We ran PBE+D3(BJ) on β-gallium selenide (space group P6_3/mmc, #194) and found that its unit cell volume is 197.3 Å³, its number of atoms in the cell is 8 and its volume per atom is 24.66 Å³.

We ran PBEsol on A15 Ta3Ge (space group Pm-3n) and found that its conventional cell volume is 134.0 Å³, its number of formula units Z is 2 and its volume per atom is 16.75 Å³.

When HoTiFe8Co3 (space group Imm2, #44) is calculated with PBE, the volume of the unit cell is 332.8 Å³ and the number of formula units Z is 2.

We ran rev-vdW-DF2 on Hf3TiGe2 (space group Fmm2, #42) and found that its volume of the unit cell is 447.4 Å³ and its number of formula units Z is 4.

We ran PET-OMat-S (machine-learned potential) on Ga2NAs (space group P-4m2, #115) and found that its unit-cell volume is 68.50 Å³, its number of atoms in the cell is 4 and its volume per atom is 17.13 Å³.

When Co4InSn2Sb (space group I4/mmm) is calculated with GAM, the unit-cell volume is 278.0 Å³ and the number of atoms in the cell is 16.

When CdHg3Te4 (space group Pmn21) is calculated with Stillinger-Weber (force field), the volume of the conventional unit cell (16 atoms) is 540.3 Å³.

When CdHgPbSe3 (space group P-6, #174) is calculated with PBE, the unit cell volume is 170.5 Å³ and the number of atoms in the cell is 6.

When LaMn2P2 (space group I4/mmm, #139) is calculated with r2SCAN, the volume of the conventional unit cell is 185.4 Å³ and the number of atoms in the cell is 10.

We ran SevenNet-0 (machine-learned potential) on Sc2Y3GaN6 (space group P4mm, #99) and found that its volume of the unit cell (12 atoms) is 156.6 Å³ and its volume per atom is 13.05 Å³.

We ran r2SCAN on LiBH4 (lithium borohydride) (space group Cmc2_1, #36) and found that its unit-cell volume (24 atoms) is 203.8 Å³ and its volume per atom is 8.490 Å³.

We ran r2SCAN on Cu3InTiSe4 (space group P-43m, #215) and found that its unit-cell volume is 217.7 Å³ and its number of formula units Z is 1.

We ran r2SCAN+D3(BJ) on VTe2 (vanadium ditelluride) (space group P-3m1, #164) and found that its cell volume V is 76.88 Å³ and its number of formula units Z is 1.

We ran PBEsol on LaYInGa (space group P4mm, #99) and found that its unit-cell volume is 102.2 Å³ and its number of atoms in the cell is 4.

When Hf2SiGeO8 (space group I-4m2, #119) is calculated with PBEsol, the unit cell volume is 266.4 Å³, the number of formula units Z is 2 and the volume per atom is 11.10 Å³.

When MnAuNiAl (space group Pmmm, #47) is calculated with HISS (remark: not the ground state; doubtful: it relaxed to a cell whose proportions differ from the given one's by over 8%), the unit cell volume is 59.24 Å³ and the number of formula units Z is 1.

We ran GFN1-xTB (tight binding) on Al4As3P (space group P-43m) and found that its unit cell volume is 172.3 Å³ and its number of atoms in the cell is 8.

When CO2 (carbon dioxide) (space group C2, #5) is calculated with CHGNet 0.3.0 (machine-learned potential), the unit cell volume is 227.7 Å³ and the number of atoms in the cell is 24.

When YSc3C2 (space group R-3m, #166) is calculated with HSE06, the volume of the conventional unit cell (hexagonal axes, Z = 6) is 682.6 Å³ and the volume per atom is 18.96 Å³.

We ran PET-OMAD-S (machine-learned potential) on Cs2Ca2Cl5Br (space group Cmmm) and found that its conventional cell volume (20 atoms) is 629.5 Å³.

When Sr2AsI2 (space group C2/m) is calculated with r2SCAN+rVV10, the volume of the unit cell (20 atoms) is 737.2 Å³ and the volume per atom is 36.86 Å³.

When RbK3Tl4Br8 (space group R-3m, #166) is calculated with r2SCAN+rVV10, the cell volume V (hexagonal axes) is 1739 Å³ and the number of formula units Z is 3.

We ran r2SCAN+rVV10 on CsSnI3 (cesium tin iodide) (space group Cmcm, #63) and found that its unit cell volume is 872.4 Å³, its number of atoms in the cell is 20 and its volume per atom is 43.62 Å³.

We ran PET-OMat-S (machine-learned potential) on NbVIr2 (space group P4/mmm) and found that its cell volume (4 atoms) is 60.11 Å³.

We ran SevenNet-l3i5+D3(BJ) (machine-learned potential) on GeSi3O8 (space group P-4, #81) and found that its unit cell volume (12 atoms) is 179.4 Å³.

When Mg2WSe5 (space group P2_1/c, #14) is calculated with r2SCAN+rVV10, the cell volume V (64 atoms) is 1462 Å³.

When GeSi5 (space group P3m1, #156) is calculated with Tersoff (force field), the cell volume V (6 atoms) is 122.6 Å³ and the volume per atom is 20.44 Å³.

We ran BLYP+D3 on Cu2InAlSe4 (space group I-4, #82) and found that its cell volume is 375.8 Å³ and its number of formula units Z is 2.

When WGeSi (space group Cmcm) is calculated with PBE, the unit-cell volume (12 atoms) is 174.6 Å³.

We ran PBE0 on BaHfF6 (barium hexafluorohafnate) (space group Fm-3m, #225) and found that its unit cell volume (32 atoms) is 781.4 Å³ and its volume per atom is 24.42 Å³.

When ZnSiBiSb (space group I212121) is calculated with r2SCAN, the conventional cell volume (Z = 4) is 460.8 Å³.

When Sr2AuN (space group R-3m) is calculated with PBEsol, the volume of the unit cell (hexagonal axes, Z = 3) is 279.8 Å³.